Computed values

Compound & Symmetry & Theory & Average net Bader charge per Nb atom [e] & Average net Bader charge per V atom [e] & Average net Bader charge per Mn atom [e] \\
\hline
Nb3VMn2 & P4/mmm & r2SCAN & 0.43 & 0.19 & -0.74 \\